Compound  Space group  Method  Highest vibrational frequency at Γ including longitudinal-transverse optical splitting [cm-1]
terbium manganite (TbMnO₃)  Pnma  PBE+U  637